First-principles data

According to DFT-HSE06, C on Al's site next to C on Al's site in alpha-Al2O3 [R-3c] (remark: C_Al–C_Al(-6) may not be converged; the host may rearrange around C_Al(-3)) has a complex binding energy (energy cost of separating the pair) for Fermi energy at the conduction band edge of 3.03 eV.